DFT results

Q: What does DFT-r2SCAN give for rhombohedral C1 Mn3 Sb1 (R3̄m)?
A: The lead of parallel spins over the best other order is -185 meV per magnetic atom.

Q: What does r2SCAN+U give for CaCu3O4 (Pm-3n)?
A: The lead of parallel spins over the best other order is -74 meV per magnetic atom.

Task: estimate the DFT-r2SCAN result for orthorhombic Co3 V5 Y1 (Pmm2).
Answer: lead of parallel spins over the best other order -15 meV per magnetic atom